{"compound": "Ni₂AlB₂", "space_group": "Cmmm, orthorhombic", "method": "MACE-MPA-0 (machine-learned potential)", "lowest optical phonon frequency at Γ (imaginary shown as negative) [cm⁻¹]": 101.9}
{"compound": "Cd₃ZnSe₄", "space_group": "I4̄2m, tetragonal", "method": "DFT (LDA)", "ΔE_f [eV atom⁻¹]": -0.57}